formula	symmetry	functional	result
LuMn2O6	P-31m	optB88-vdW	cell volume (Z = 1) 98.91 Å³; volume per atom 10.99 Å³
BaGa2Si4	Cmc21	r²SCAN	cell volume 598.9 Å³; number of formula units Z 4; volume per atom 21.39 Å³
B1 GaAs	-	GGA-PBEsol	volume of the conventional unit cell (8 atoms) 150.3 Å³
CdScAu	P-62m	PET-OMat-S (machine-learned potential)	conventional cell volume (Z = 3) 185.3 Å³
Mg2Y3Hf	P4/mmm	MACE-MPA-0 (machine-learned potential)	cell volume 164.3 Å³; number of atoms in the cell 6
γ-CuBr	F-43m	GFN1-xTB (tight binding)	conventional cell volume 196.0 Å³; number of atoms in the cell 8
Zr2TiGa3	P4/mmm	HSE	volume of the conventional unit cell (6 atoms) 107.0 Å³
Zr15ReO32	P1	r²SCAN	unit cell volume (48 atoms) 565.9 Å³
Hg2As3Br	C2/c	DFT-LDA	unit cell volume 564.0 Å³; number of formula units Z 4; volume per atom 23.50 Å³
Ac3BiSe3	R3c	r2SCAN+rVV10	volume of the unit cell (hexagonal axes) 1318 Å³; number of formula units Z 6
MnCrO2(OH)2	P21/c	r2SCAN+U	unit cell volume (Z = 2) 128.0 Å³; volume per atom 8.000 Å³
Y2TiNiCu2Al3	Amm2	HSE	volume of the unit cell (18 atoms) 315.1 Å³; volume per atom 17.50 Å³
Mg5Hg2Se7	R3m	r²SCAN	conventional cell volume (hexagonal axes) 1141 Å³; number of atoms in the cell 42
triclinic CaGe2O5	-	r²SCAN	cell volume V 178.2 Å³; number of atoms in the cell 16
RuMo	R-3m	optB86b-vdW	cell volume V (hexagonal axes, Z = 3) 87.63 Å³; volume per atom 14.60 Å³
InNiGaF6	P312	HISS	unit cell volume 144.7 Å³; number of formula units Z 1
AgNi	Pm-3m	DFT-LDA	unit-cell volume (2 atoms) 26.02 Å³
In2SeS	Pmn21	SevenNet-0 (machine-learned potential)	unit cell volume 215.3 Å³; number of formula units Z 2
NaLiBi2Se4	P4mm	GGA-PBEsol	volume of the conventional unit cell 203.8 Å³; number of atoms in the cell 8
Ti11Ir4Ga9	Cmmm	r²SCAN	unit-cell volume 758.4 Å³; number of formula units Z 2
rock-salt ZnO	Fm-3m	GGA-PBEsol	cell volume 77.58 Å³; number of atoms in the cell 8
Cs2PbSnCl6	P4/m	RPBE	conventional cell volume (10 atoms) 371.7 Å³; volume per atom 37.17 Å³
AlB3P4	Pmm2	rev-vdW-DF2	cell volume V (16 atoms) 276.8 Å³
Mg2SeI2	P-3m1	PET-OMAD-S+D3(BJ) (machine-learned potential)	unit cell volume (5 atoms) 129.6 Å³